Calculated properties

1. MnN (manganese nitride) (P63/mmc): r2SCAN volume of the unit cell (Z = 2) 36.92 Å³
2. MgAl2Se4 (I-42m): PBEsol volume of the unit cell (14 atoms) 346.1 Å³, volume per atom 24.72 Å³